* NaCa2Si3O8(OH) [P-1], La on Ca's site, site 2i at 0.36 0.9 0.14, in the growth that favours it most: r2SCAN with HSE06 band edges (remark: further charges may be stable) formation energy with Fermi level at valence band top (charge +1) -2.69 eV, formation energy with Fermi level at valence band top (charge -1) 9.99 eV
* half-Heusler ZrNiSn [F-43m], interstitial H, under the most favorable growth conditions for the defect: r2SCAN with HSE06 band edges formation energy with Fermi level at valence band top (charge +1) 0.61 eV, formation energy with Fermi level at valence band top (charge 0) 1.18 eV, formation energy with Fermi level at valence band top (charge -1) 2.43 eV
* monoclinic LaB$_3$O$_6$ [C2/c], B interstitial, under the most favorable growth conditions for the defect: r2SCAN with HSE06 band edges (remark: further charges may be stable) formation energy with Fermi level at valence band top (charge +2) -2.45 eV, formation energy with Fermi level at valence band top (charge +1) -0.20 eV, formation energy with Fermi level at valence band top (charge 0) 4.80 eV, formation energy with Fermi level at valence band top (charge -1) 8.29 eV, formation energy with Fermi level at valence band top (charge -2) 14.16 eV, formation energy with Fermi level at valence band top (charge -3) 20.24 eV
* cubic Mg$_3$ZnS$_4$ [P-43m], F atom occupying a S lattice site, under the most favorable growth conditions for the defect: r2SCAN with HSE06 band edges (remark: further charges may be stable) formation energy with Fermi level at valence band top (charge +1) -1.14 eV, formation energy with Fermi level at valence band top (charge 0) 2.23 eV, formation energy with Fermi level at valence band top (charge -1) 5.55 eV
* monoclinic LuY$_3$O$_6$ [C2], Zr atom occupying an Y lattice site, growth environment most conducive to this defect, lattice site 4c (0.22, 0.53, 0.47): r2SCAN with HSE06 band edges formation energy with Fermi level at valence band top (charge +1) -4.22 eV, formation energy with Fermi level at valence band top (charge -1) 6.07 eV
* orthorhombic ZrP$_2$O$_7$ [Pnnm], Mn atom occupying a Zr lattice site, under the most favorable growth conditions for the defect: r2SCAN with HSE06 band edges (remark: further charges may be stable; The perfect crystal gains by a distortion that a defect or a carrier set off in another calculation, so it is probably unstable at 0 K, and these numbers are for the undistorted form) formation energy with Fermi level at valence band top (charge +3) 2.16 eV, formation energy with Fermi level at valence band top (charge +1) 1.64 eV, formation energy with Fermi level at valence band top (charge 0) 1.55 eV, formation energy with Fermi level at valence band top (charge -1) 3.84 eV, formation energy with Fermi level at valence band top (charge -2) 7.34 eV
* diamond-cubic Ge [Fd-3m], Ga substitutional, under the most favorable growth conditions for the defect: r2SCAN with HSE06 band edges formation energy with Fermi level at valence band top (charge 0) 0.17 eV, formation energy with Fermi level at valence band top (charge -1) 0.18 eV
* monoclinic C4H5AgN2 [P2_1/c], vacant hydrogen site (VH), position 4e, fractional coordinates 0.16, 0.48, 0.11, with the crystal's decomposition phases as atomic reservoirs: r2SCAN+rVV10 with HSE06 band edges formation energy with Fermi level at valence band top (charge +1) 0.66 eV, formation energy with Fermi level at valence band top (charge 0) 1.18 eV, formation energy with Fermi level at valence band top (charge -1) 4.45 eV
* monoclinic Bi$_{14}$O$_{16}$(SeO$_4$)$_5$ [C2], Cl atom occupying an O lattice site, 4c site at fractional coordinates (0.23, 0.22, 0.31), chemical potentials from the compound's predicted decomposition products: r2SCAN with HSE06 band edges (remark: further charges may be stable) formation energy with Fermi level at valence band top (charge +1) -0.09 eV, formation energy with Fermi level at valence band top (charge -1) 3.43 eV
* rhombohedral InAlSb$_2$ [R3m], Al antisite on the In site, under the most favorable growth conditions for the defect: r2SCAN+rVV10 with HSE06 band edges formation energy with Fermi level at valence band top (charge 0) -0.04 eV
* rhombohedral Sc$_6$TeO$_{12}$ [R-3], N atom occupying an O lattice site, 18f site at (0.03, 0.19, 0.88), most favorable growth conditions for the defect: r2SCAN with HSE06 band edges (remark: further charges may be stable) formation energy with Fermi level at valence band top (charge +2) 0.53 eV, formation energy with Fermi level at valence band top (charge +1) 2.45 eV, formation energy with Fermi level at valence band top (charge 0) 4.18 eV, formation energy with Fermi level at valence band top (charge -1) 6.28 eV
* trigonal Mo$_3$Se$_4$S$_2$ [P3m1], vacancy on the S sublattice, Wyckoff 1b, x = 1/3, y = 2/3, z = 0.27, at the chemical potential limit most favourable to the defect: r2SCAN+rVV10 with HSE06 band edges formation energy with Fermi level at valence band top (charge 0) 1.92 eV, formation energy with Fermi level at valence band top (charge -1) 2.63 eV, formation energy with Fermi level at valence band top (charge -2) 4.11 eV